Hg6S2Te3Se in Cm
functional: Stillinger-Weber (force field)
lowest zone-center optical phonon frequency (negative if imaginary): 34.03 cm^-1

Ba2Cd3Ag in R-3m
functional: SevenNet-l3i5 (machine-learned potential)
lowest zone-center optical phonon frequency (negative if imaginary): 19.22 cm^-1

AsGaIn3P3 in Pm, #6, -0.75% biaxial strain in the (001) plane
functional: DFT-r2SCAN
lowest zone-center optical phonon frequency (negative if imaginary): 57.11 cm^-1

CdPb4S3Se2 in I4mm, #107, +1.5% biaxial strain in the (110) plane
functional: MACE-MPA-0 (machine-learned potential)
lowest zone-center optical phonon frequency (negative if imaginary): -55.47 cm^-1